DFT results

LiPt (space group P-6m2) was studied in DFT-r2SCAN, where its conventional cell volume equals 27.20 Å³ and its number of atoms in the cell equals 2.
O8Si3Sn (space group Cmmm) was studied in PET-MAD-S 1.6 (machine-learned potential), where its conventional cell volume equals 211.4 Å³ and its number of formula units Z equals 2.
Within vdW-DF2, Mn2Al3Si3O11(OH)3 (space group P21/m) is found to have a conventional cell volume of 486.0 Å³ and a number of formula units Z of 2.
Fe4Hf3Zr (space group P4/mmm) was studied in DFT-PBEsol, where its conventional cell volume (8 atoms) equals 119.2 Å³ and its volume per atom equals 14.90 Å³.